At the DFT-r2SCAN level, RbIO2F2 (space group Pca21) (remark: signs depend on the cell's orientation) shows a second-harmonic coefficient (d33) of -5.21 pm/V, a second-harmonic coefficient (d32) of -0.70 pm/V and a second-harmonic coefficient (d31) of -0.10 pm/V.